Calculated properties

Crystal; Space group; Functional; Remark; Result
CaNi4Si6; I-42m; r2SCAN+rVV10; -; "volume of the conventional unit cell 306.5 Å³; number of atoms in the cell 22"
trigonal CaAl2Si2; P-3m1, no. 164; r²SCAN; -; unit cell volume (5 atoms) 105.3 Å³
Mg2Cd2SeTe3; Fmm2; r²SCAN; -; "conventional cell volume 1043 Å³; number of atoms in the cell 32"
monoclinic Co2AgAl2; Cm, no. 8; HSE; doubtful; "unit cell volume 143.0 Å³; number of formula units Z 2; volume per atom 14.30 Å³"
rhombohedral TlLaS2; R-3m, no. 166; r2SCAN+rVV10; -; cell volume V (hexagonal axes, Z = 3) 346.1 Å³
trigonal Mg2Pd3Ga; P-3m1, no. 164; PET-OMAD-S (machine-learned potential); -; volume of the unit cell (Z = 1) 89.59 Å³
Ti2VIn; Cmcm; r²SCAN; -; "unit cell volume 282.6 Å³; number of atoms in the cell 16"
tetragonal TiRh5Zn2; I4/mmm, no. 139; GGA-PBEsol; -; "cell volume V 215.6 Å³; number of formula units Z 2"